Task: estimate the r²SCAN+SOC result for Pd2Ge (I4/mmm).
Answer: volume of the conventional unit cell 98.65 Å³ and number of formula units Z 2

Q: What does LDA give for CaSiN$_2$ (I$\bar{4}$2d, no. 122)?
A: The volume of the conventional unit cell is 185.8 Å³ and the number of atoms in the cell is 16.

Task: estimate the GGA-PBEsol result for TiNbCaSrO$_6$ (Pmmm, no. 47).
Answer: volume of the conventional unit cell 122.1 Å³ and number of formula units Z 1

Task: estimate the LDA result for InF (Fm$\bar{3}$m, no. 225).
Answer: volume of the conventional unit cell (Z = 4) 151.0 Å³

Q: What does GGA-PBEsol give for V$_6$N (P$\bar{3}$1m, no. 162)?
A: The volume of the conventional unit cell (Z = 1) is 84.88 Å³ and the volume per atom is 12.13 Å³.

Task: estimate the GGA-PBEsol result for MoN (P6$_3$mc, no. 186).
Answer: volume of the conventional unit cell (Z = 2) 46.22 Å³

Q: What does GGA-PBEsol give for SiSn (Pm-3m)?
A: The volume of the conventional unit cell is 41.15 Å³ and the number of formula units Z is 1.

Task: estimate the PET-OMat-S (machine-learned potential) result for PtFeGeSi (P2$_1$, no. 4).
Answer: volume of the conventional unit cell (Z = 2) 110.7 Å³